DFT results

GeC in P-4m2 by DFT-r2SCAN => unit cell volume 99.98 Å³, number of formula units Z 4
SnSi₅C₄Ge₂ in No. 156 by DFT-PBEsol => unit cell volume (12 atoms) 171.2 Å³
LaPt₃ in No. 221 by HISS => cell volume 74.17 Å³, number of atoms in the cell 4
normal spinel Mg₂SnO₄ by DFT-HSE06 => cell volume (Z = 8) 628.9 Å³
HfZrW₂O₈ in No. 21 by SevenNet-l3i5 (machine-learned potential) (remark: doubtful: it relaxed to a cell whose proportions differ from the given one's by over 8%) => cell volume 342.9 Å³, number of formula units Z 2, volume per atom 14.29 Å³
Pt₂O₃ in No. 40 by DFT-r2SCAN => cell volume (80 atoms) 1035 Å³, volume per atom 12.94 Å³
SrRu₂Si₂ in No. 139 by DFT-HSE06 => volume of the unit cell 182.5 Å³, number of formula units Z 2
Fe4Co in I4/mmm by DFT-PBE => cell volume V 115.6 Å³, number of formula units Z 2, volume per atom 11.56 Å³